YAuGa3 (#107) by r2SCAN -> unit cell volume 191.2 Å³, number of formula units Z 2
PdPt2Pb2 (#166) by PET-OMat-S (machine-learned potential) -> unit cell volume (hexagonal axes, Z = 3) 326.1 Å³, volume per atom 21.74 Å³
Nb6PdGa (#148) by PBEsol -> unit cell volume (hexagonal axes, Z = 3) 403.0 Å³, volume per atom 16.79 Å³
Ga2B2N3Sb (#160) by r2SCAN -> unit cell volume (hexagonal axes) 283.7 Å³, number of atoms in the cell 24
MnPt2Au (I4/mmm) by r2SCAN -> unit cell volume 125.0 Å³, number of formula units Z 2
Rb2Ge2O3 (#166) by HSE06 -> unit cell volume (hexagonal axes) 440.8 Å³, number of formula units Z 3
InGaB4As6 (Cm) by PBEsol (remark: doubtful: it relaxed to a cell whose proportions differ from the given one's by over 8%) -> unit cell volume 405.0 Å³, number of atoms in the cell 24, volume per atom 16.87 Å³
Co3Pd2 (#164) by EAM (force field) -> unit cell volume 128.1 Å³, number of atoms in the cell 10, volume per atom 12.81 Å³